Within r²SCAN, SrCaAu2 (P4/mmm) is found to have a real relative permittivity (n² − k²) at 633 nm of -4.1 and an imaginary permittivity ε″ at 633 nm of 4.0.
C26H20CoN10S2 (C2/m) was studied in r²SCAN+rVV10, where its E_above_hull equals 224 meV atom⁻¹, its cohesive energy Ec equals 5.16 eV per atom and its density equals 1.64 g/cm³.
Within r²SCAN+U, CsMgTiF6 (Imma) is found to have a hole effective mass along [010] of 13 mₑ.
FrAuSe (Cmcm) was studied in PBEsol, where its lowest optical phonon frequency at Γ (imaginary shown as negative) equals 18.44 cm^-1.
Within HSE06, In2Al3As4Bi (I-4m2) is found to have a heat of formation of -0.4 eV per atom.
Within r²SCAN, Hf2CoIn (C2/m) is found to have a K0 of 113 GPa.
Within vdW-DF2, Sn3TeS3Se2 (P3m1) is found to have a mean density of states in a window of roughly ±0.2 eV centred on EF of 0.241 states/eV per atom.
Within r²SCAN, Au2ZrAl (Fm-3m) is found to have an Im ε_inter at ħω = 3 eV of 12 and an Im ε_inter at ħω = 5 eV of 8.6.